Computed values

Q: What does r2SCAN give for a (210)-oriented surface of TiNiZn₂ (space group F4̄3m, No. 216) (non-spin-polarized)?
A: The surface energy is 1.9 J m-2.

Q: What does r2SCAN give for the (100) surface of KCr4O8 (space group I4/m) (ending in half a plane of K over O)?
A: The surface energy is 0.9 J m-2.

Q: What does PBEsol give for a (150)-oriented surface of MgZr₈ (space group Cmcm, No. 63)?
A: The surface energy is 1.8 J m-2.

Task: estimate the r²SCAN+rVV10 result for the (01-13) surface of Cs2RbO (space group P-3m1) (remark: perhaps lowered by a distortion).
Answer: surface energy 0.1 J m-2

Task: estimate the PBEsol result for a (001)-oriented surface of Sc₃Zn₂Al₆Ge (space group Pmmm, No. 47).
Answer: surface energy 1.4 J m-2

Task: estimate the r2SCAN result for a (101̄0)-oriented surface of wurtzite SiC (SiC termination above SiC).
Answer: surface energy 2.6 J m-2
In the lab, SiC (hexagonal, P63mc) shows a mean surface energy of 3 J/m².

Q: What does r2SCAN give for a (100)-oriented surface of Gd₂Cu₂In (space group P4/mbm, No. 127) (Gd termination above Cu)?
A: The surface energy is 1.3 J m-2.

Task: estimate the r2SCAN result for a (110)-oriented surface of LaAcAl₂O₆ (space group Fm3̄m, No. 225) (another termination) (remark: may be polar).
Answer: surface energy 4.4 J m-2